First-principles data

With PBEsol, we obtain for tetragonal Fe2CrCSn [P4/mmm] (-2% biaxial strain parallel to (001)) (remark: doubtful) a magnetocrystalline anisotropy per atom (positive favours an easy axis over an easy plane) of -0.036 meV atom⁻¹ and a uniaxial magnetocrystalline anisotropy constant K_u (positive for easy axis) of -0.521 MJ/m³. Calculations on 1T-VTe2 [P-3m1] (+1% uniaxial strain along [0001]) with rev-vdW-DF2 (remark: doubtful) yield a magnetocrystalline anisotropy per atom (positive favours an easy axis over an easy plane) of -0.203 meV atom⁻¹. Calculations on tetragonal NiCo3 [P4/nmm] with PBEsol (remark: doubtful: the differences between the cells may be largely numerical noise or rounding) yield a magnetocrystalline anisotropy per atom (positive favours an easy axis over an easy plane) of -0.018 meV atom⁻¹ and a uniaxial magnetocrystalline anisotropy constant K_u (positive for easy axis) of -0.271 MJ/m³.